{"formula": "In3Pd2RhLa3", "sg": "P-62m", "xc": "r2SCAN meta-GGA", "electrons per atom (filled shells, La 5d)": 2.1, "band centre from the Fermi level (filled shells, La 5d) [eV]": -2.22, "electrons per atom (filled shells, La 4f)": 0.2, "band centre from the Fermi level (filled shells, La 4f) [eV]": -1.68, "electrons per atom (filled shells, Rh 4d)": 8.4, "band centre from the Fermi level (filled shells, Rh 4d) [eV]": -2.12}
{"formula": "ordered Cd0.6Hg0.4Se", "sg": "I-4m2", "case": "uniaxial strain ∥ [100]: -1%", "xc": "DFT-LDA", "energy relative to the unstrained cell [meV/atom]": 0.389, "uniaxial stress, positive in tension [GPa]": -0.451}
{"formula": "MnNa2F6", "sg": "P-31m", "case": "spin-polarized, FM", "xc": "DFT (PBEsol)", "largest spin moment on one atom [μB]": 2.489}
{"formula": "TcCaF6", "sg": "Fm-3m", "case": "neutral calcium-site vacancy, supercell size: 32 atoms, reference: pure elements", "xc": "DFT-LDA", "formation energy [eV]": 8.1}
{"formula": "Y8Ge3BiTe4", "sg": "R-3m", "xc": "r²SCAN+rVV10", "field gradient Vzz (Ge) [×10²¹ V/m²]": 1.07, "field gradient's asymmetry (Ge)": 0.00, "quadrupole coupling size (Ge) [MHz]": 5.09, "highest NQR line (Ge) [MHz]": 0.848, "field gradient Vzz (Bi) [×10²¹ V/m²]": 3.60, "field gradient's asymmetry (Bi)": 0.00}
{"formula": "HfSiO4", "sg": "I4_1/amd", "case": "substitutional aluminum on the silicon site adjacent to substitutional yttrium on the hafnium site", "xc": "r2SCAN meta-GGA", "remark": "the host may rearrange around Al_Si–Y_Hf(+1)", "transition level above valence band (+1/-1) [eV]": -0.38}
{"formula": "BaRu3Sn6", "sg": "Cmcm", "xc": "r2SCAN meta-GGA", "shear modulus [GPa]": 35.8, "Young's modulus [GPa]": 92.2, "Poisson ratio": 0.29, "density [g/cm³]": 8.00, "hydrostatic bulk modulus [GPa]": 72.6, "universal anisotropy index": 1.3}
{"formula": "CaGaAlS4", "sg": "P4/nbm", "xc": "DFT (PBEsol)", "lowest optical phonon at the zone centre (negative if imaginary) [cm⁻¹]": 86.36, "mean electronic relative permittivity": 5.712, "mean lattice thermal conductivity at 300 K [W/(m K)]": 3.242, "lattice thermal conductivity across the c axis at 300 K [W/(m K)]": 2.175, "lattice thermal conductivity along the c axis at 300 K [W/(m K)]": 5.374, "mean lattice thermal conductivity at 300 K with a single isotope of each element [W/(m K)]": 3.267}
{"formula": "a-Ge23Te20Se57 (at.%)", "xc": "r²SCAN+rVV10", "remark": "a learned potential made the glass", "density [g/cm³]": 4.461, "Young's modulus [GPa]": 15.131, "mean coordination": 2.487, "mean bond length [Å]": 2.449, "formation energy [eV/atom]": -0.115}
{"formula": "Zn0.25Cd0.75TiO3", "sg": "R-3", "case": "configurationally random alloy", "xc": "HSE06 hybrid DFT", "calculated band gap with spin-orbit coupling [eV]": 4.74, "calculated least direct gap [eV]": 4.87, "calculated gap bowing [eV]": -0.03}
{"formula": "ordered Ta5Mo0.5W0.5", "sg": "C2/m", "case": "-0.75% isotropic strain within the (001) plane", "xc": "r2SCAN meta-GGA", "lowest optical phonon at the zone centre (negative if imaginary) [cm⁻¹]": 71.25}
{"formula": "GaCl2F", "sg": "Pnna", "xc": "r²SCAN+SOC", "r2SCAN gap with the coupling [eV]": 4.43}
{"formula": "Sr-terminated SrHfO3 (101) covered by AgMg (110)", "xc": "r²SCAN+rVV10", "remark": "this method failed a lab check: a work of adhesion's change between two substrates", "work of separation [J/m²]": 0.820, "work of adhesion (at most twice the metal's surface energy) [J/m²]": 0.821, "contact angle [degrees]": 104}
{"formula": "IrAsTe", "sg": "P213", "xc": "r2SCAN meta-GGA", "largest longitudinal e [C/m²]": 0.17, "largest longitudinal d [pC/N]": 1.0, "largest shear d [pC/N]": 1.7, "size of hydrostatic d [pC/N]": 0.0, "largest longitudinal g [mV m/N]": 5.0, "largest thickness coupling k2 [%]": 0.1}
{"formula": "Mg10LaSr", "sg": "Pmmm", "xc": "r2SCAN meta-GGA", "states at the Fermi level [per eV per atom]": 0.54}
{"formula": "Sn2FeTe2F2", "sg": "P-4m2", "xc": "r2SCAN meta-GGA", "electron density of states mass [m_e]": 0.77, "effective density of conduction states at 300 K [per cm³]": 1.7e+19, "distance to the next conduction band of its spin [eV]": 0.00, "hole mass [m_e]": 3.0, "hole density of states mass [m_e]": 7.3, "effective density of valence states at 300 K [per cm³]": 5e+20}